Calculated properties

At the r2SCAN level, rhombohedral K3In3RhO8 (R-3m, no. 166) shows a magnetic moment of 1.00 μB per formula unit. According to PBEsol, Ba2CeO4 (Pbam) has a magnetic moment of 0.00 μB per formula unit. According to r2SCAN, GdRu2CP (Cmcm) has a magnetic moment of 0.00 μB per formula unit. According to r²SCAN+U+rVV10, orthorhombic InCrBr4 (Cccm, no. 66) has a magnetic moment of 3.92 μB per formula unit. At the r²SCAN+rVV10 level, tetragonal CsPt2Al2 (I4/mmm, no. 139) shows a magnetic moment of 0.00 μB per formula unit. According to r2SCAN, Li4SiO4 (P-421c) has a magnetic moment of 0.00 μB per formula unit. At the rVV10 level, tetragonal MnGe2 (I4/mcm, no. 140) (remark: other calculations of this phase find no net moment) shows a magnetic moment of 1.56 μB per formula unit. According to LDA, tetragonal CoFe has a magnetic moment of 0.00 μB per formula unit. At the r²SCAN+rVV10 level, trigonal CuNb2S4 (P3m1, no. 156) shows a magnetic moment of 0.16 μB per formula unit. According to r²SCAN+D4, monoclinic BiSe2 (C2/m, no. 12) has a magnetic moment of 0.00 μB per formula unit. According to r²SCAN+rVV10, orthorhombic SrAu3Si2 (Cmcm, no. 63) has a magnetic moment of 0.00 μB per formula unit. According to r2SCAN, cubic LuScAl2 (Fm-3m, no. 225) has a magnetic moment of 0.00 μB per formula unit. At the PBE+D3(BJ) level, monoclinic VPtSe2Te2 (P2/m, no. 10) (remark: another spin order may be lower) shows a magnetic moment of 1.52 μB per formula unit. According to rVV10, HfNbMoS6 (R3) (remark: not the ground state) has a magnetic moment of 1.33 μB per formula unit. According to r2SCAN, trigonal Sr3Ga2NbO9 (P-3m1, no. 164) has a magnetic moment of 0.00 μB per formula unit. At the revTPSS level, rhombohedral Na3CrH6 (R-3, no. 148) shows a magnetic moment of 3.0 μB per formula unit. According to HSE06, orthorhombic LiSr4AgAs2Se2 (Pmmn, no. 59) has a magnetic moment of 0.00 μB per formula unit. According to r2SCAN, cubic AgMnCr4S8 (F-43m, no. 216) has a magnetic moment of 16.00 μB per formula unit. According to r2SCAN, TaPt12Sn3 (R-3m) has a magnetic moment of 0.00 μB per formula unit. At the PBE level, trigonal Eu2NBr2 (P-3m1, no. 164) shows a magnetic moment of 13.0 μB per formula unit. At the r2SCAN level, cubic AgV4Se8 (F-43m, no. 216) shows a magnetic moment of 6.23 μB per formula unit. At the r²SCAN+rVV10 level, tetragonal CuCd2InSe4 (I-42m, no. 121) shows a magnetic moment of 0.00 μB per formula unit. At the r²SCAN+U level, rhombohedral Li4Fe3GaO8 (R-3m, no. 166) shows a magnetic moment of 0.00 μB per formula unit. According to r2SCAN, full-Heusler LuNi2Sn has a magnetic moment of 0.00 μB per formula unit.